r2SCAN predicts that SrAgZnAl2 in Imm2, #44 has an avg. Bader vol. (Sr) of 19.5 Å^3, an avg. Bader vol. (Ag) of 26.0 Å^3, an avg. Bader vol. (Zn) of 23.6 Å^3 and an avg. Bader vol. (Al) of 19.3 Å^3.
r2SCAN gives Ta2NbSi6 in C222, #21 a reflectivity (450 nm) of 53 %, a reflectivity (550 nm) of 51 %, a reflectivity (633 nm) of 47 % and a reflectivity (650 nm) of 46 %.
r2SCAN+rVV10 predicts that C10H8O2 in P-1, #2 has a formation enthalpy of -0.04 eV per atom.
PET-OMat-S (machine-learned potential) predicts that ordered Cs2CaTe1.5S0.5 in Cm, #8 (under +4.5% shear between [001] and [010]) has a strain-induced change in total energy of 0.896 meV/atom and a shear stress τ of 0.171 GPa.